Simulation summary

potassium niobate (P4mm, no. 99) was studied in WC, where its unit-cell volume equals 64.18 Å³ and its number of formula units Z equals 1.